Calculated properties

r2SCAN+rVV10 predicts that monoclinic InNb3O9 (space group C2/c) has a volume of the conventional unit cell of 898.6 Å³ and a number of atoms in the cell of 52.

DFT (PBEsol) predicts that monoclinic Cd3Hg3Se2TeS3 (space group Cm) has a volume of the conventional unit cell of 662.2 Å³ and a number of formula units Z of 2.

PET-OMat-S (machine-learned potential) gives tetragonal Ca2PbHfO6 (space group I4/m) a volume of the conventional unit cell (Z = 2) of 276.1 Å³.

DFT (r2SCAN) predicts that monoclinic Sc5Se6 (space group C2/m) has a volume of the conventional unit cell of 479.6 Å³ and a number of atoms in the cell of 22.